DFT results

At the HSE06+D3 level, CuBr$_2$ [C2/m, monoclinic] shows a theoretical least direct gap of 2.08 eV, a density of 5.05 g/cm³ and an energy above competing phases of -115 meV/atom. Measurements on it find a density of 4.77 g/cm³ (monoclinic).